With PBEsol, we obtain for Li2SrPbBi2 [P-3m1] a unit cell volume of 162.3 Å³ and a number of formula units Z of 1.

Calculations on ZnPt4Mg3 [I4/mmm] with PBEsol yield a cell volume V (16 atoms) of 239.1 Å³.

With MACE-MPA-0 (machine-learned potential), we obtain for Pd8NbTi2 [C2/m] a unit cell volume (22 atoms) of 343.3 Å³.

Calculations on Sn4S4Se3Te [Pm] with rev-vdW-DF2 yield a unit cell volume of 305.0 Å³ and a number of formula units Z of 1.

Calculations on GaIn3P4 [P-43m] with PBEsol yield a unit-cell volume (8 atoms) of 191.8 Å³.

Calculations on PaLaTe4 [P2_1/m] with r2SCAN+rVV10 yield a cell volume V (12 atoms) of 387.7 Å³ and a volume per atom of 32.31 Å³.

Calculations on Al2TeS4 [C2/m] with r2SCAN+D4 yield a unit-cell volume of 329.0 Å³ and a number of atoms in the cell of 14.

With PBE, we obtain for RhNi7V2 [Pm] a cell volume V (Z = 1) of 115.5 Å³.